Fr3BiBr6 in P42/m
functional: HSE06
calculated least direct gap: 4.32 eV

intermetallic DyIr2Be3 in P6/mmm
functional: r²SCAN
remark: 4f moments left out; the magnetic order is undecided
net magnetic moment: 0.07 μB per atom